We ran r2SCAN meta-GGA on La3Mg3Co2 [C2/m] and found that its magnetic transition temperature from mean-field theory (MFT) is 308 K and its Curie–Weiss temperature is 266 K.
We ran r2SCAN meta-GGA on Y4Pd6Pt7 [Im-3m] and found that its Pd–Pt nearest-neighbor distance is 2.55 Å and its Y–Pt nearest-neighbor distance is 3.00 Å.
We ran r2SCAN meta-GGA on the (0 0 1) facet of Ba3SrMo4O16 [P1] (top layer Ba, then O and O, from the bulk band edges) and found that its surface electron affinity χ is 1.34 eV.
We ran r2SCAN+U on K2PaV2O7 [C2/m] and found that its saturation magnetisation μ_0M_s is 0.17 T.